Task: estimate the r²SCAN result for Zr4Nb5MoAl2 (Amm2) (remark: the magnetic order is undecided).
Answer: magnetic moment per formula unit 0.63 μB

Task: estimate the r2SCAN+rVV10 result for cubic K$_{2}$LiAlF$_{6}$.
Answer: magnetic moment per formula unit 0.00 μB

Q: What does r2SCAN+U give for AlCrO$_{2}$ (R$\bar{3}$m)?
A: The magnetic moment per formula unit is 0.00 μB.

Q: What does r2SCAN+U give for CuCrO$_{4}$ (Cmcm)?
A: The magnetic moment per formula unit is 0.00 μB.

Q: What does r²SCAN give for BaPd3Zn2 (P6/mmm)?
A: The magnetic moment per formula unit is 0.00 μB.

Q: What does r²SCAN give for RhVO$_{4}$ (Pmmn)?
A: The magnetic moment per formula unit is 0.00 μB.

Q: What does GGA-PBEsol give for RuCo$_{4}$Ni (P3m1) (remark: another spin order may be lower)?
A: The magnetic moment per formula unit is 6.44 μB.

Q: What does r2SCAN+rVV10 give for CoAs$_{2}$ (P2$_{1}$/c)?
A: The magnetic moment per formula unit is 0.00 μB.

Task: estimate the r²SCAN result for AlB2-type VB2 (P6/mmm).
Answer: magnetic moment per formula unit 0.00 μB

Q: What does r2SCAN+D4 give for SeOClF (P2$_{1}$)?
A: The magnetic moment per formula unit is 0.00 μB.

Task: estimate the r2SCAN+rVV10 result for LaVS4 (P21/m).
Answer: magnetic moment per formula unit 0.00 μB

Q: What does GGA-PBEsol give for Y$_{4}$Co$_{3}$Ga (Pmm2)?
A: The magnetic moment per formula unit is 0.96 μB.

Q: What does GGA-PBEsol give for AgMnCdAlO4 (I-4) (remark: another spin order may be lower)?
A: The magnetic moment per formula unit is 4.92 μB.

Task: estimate the r²SCAN result for SrRu$_{2}$Si (Pnma).
Answer: magnetic moment per formula unit 0.00 μB

Task: estimate the r²SCAN result for Co2Rh3Be2Al2 (I4/mmm).
Answer: magnetic moment per formula unit 0.00 μB

Task: estimate the GGA-PBE result for Ti$_{3}$Co$_{2}$Ge$_{2}$Si (Cmcm).
Answer: magnetic moment per formula unit 0.00 μB